Simulation summary

## scandium aluminate (P21/m, no. 11), electrons
r2SCAN + spin-orbit coupling results
Seebeck coefficient α for a doping density of 1e+18/cm³ at 600 K: -749 μV K⁻¹
Seebeck coefficient α for a doping density of 1e+19/cm³ at 600 K: -550 μV K⁻¹
Seebeck coefficient α for a doping density of 1e+20/cm³ at 600 K: -353 μV K⁻¹
Seebeck coefficient α for a doping density of 1e+21/cm³ at 600 K: -166 μV K⁻¹

## GaAg2ZnLa4 (R-3m, no. 166), R-3m order with 50% unlike pairs
r²SCAN results
DOS within ~0.4 eV of EF: 0.924 states/eV per atom
energy relative to the R-3m ordering with 100% unlike pairs: -9.547 meV per atom

## C13H14N2O (P-1, no. 2)
r2SCAN+rVV10 results
C 2p electron count per atom (filled states): 2.8
barycentre of the filled part of the C 2p band referenced to the valence band edge Ev: -5.17 eV
H 1s electron count per atom (filled states): 0.7
barycentre of the filled part of the H 1s band referenced to the valence band edge Ev: -5.56 eV
O 2p electron count per atom (filled states): 4.6
barycentre of the filled part of the O 2p band referenced to the valence band edge Ev: -3.67 eV

## Sc3As (Cmcm, no. 63)
r²SCAN results
average Sc Bader charge: 0.78 e
average As Bader charge: -2.34 e

## Ni2TeO3F2 (Pnma, no. 62), temperature: 300
Boltzmann equation in r2SCAN+U results
remark: without scattering by spins
orientation-averaged phonon thermal conductivity at T = 300 K from r²SCAN+U Boltzmann transport calculations: 5.57 W/m·K
lattice thermal conductivity along the least conductive direction at 300 K (BTE, r2SCAN+U): 4.69 W/m·K
lattice thermal conductivity anisotropy κ_max/κ_min at 300 K (r2SCAN+U, BTE): 1.52

## Pd5Ni2 (I4/mmm, no. 139)
r²SCAN results
bulk modulus B0: 190 GPa

## Ni10MgCa (Pmmm, no. 47)
r²SCAN results
magnetic moment at the Ca site: -0.05 μB

## hexagonal Mg(0001) deposited on cubic LaPt2(111)
r2SCAN+rVV10 results
shortest film–substrate distance: 2.71 angstrom
contact potential Vc: -0.02 eV

## Ga3CuZr2 (Cm, no. 8)
r²SCAN results
reflectivity at 450 nm: 49 %
reflectivity at 550 nm: 47 %
reflectivity at 633 nm: 49 %
reflectivity at 650 nm: 49 %

## CoTaO4 (P2/c)
r2SCAN+U results
average QTAIM atomic volume of Co: 7.2 Å^3
average QTAIM atomic volume of Ta: 9.0 Å^3
average QTAIM atomic volume of O: 11.0 Å^3

## ammonium dihydrogen phosphate (I-42d, no. 122), electrons
HSE06 + spin-orbit coupling results
Seebeck coefficient α for a doping density of 1e+18/cm³ at 600 K: -499 μV K⁻¹
Seebeck coefficient α for a doping density of 1e+19/cm³ at 600 K: -303 μV K⁻¹
Seebeck coefficient α for a doping density of 1e+20/cm³ at 600 K: -127 μV K⁻¹

## MgZrN2 (Pnma), at 600 K
r²SCAN results
median speed of heat-carrying phonons along the highest-κ direction: 3.9 km s⁻¹
median τ of heat-carrying phonons along the κ_max direction: 9.3 ps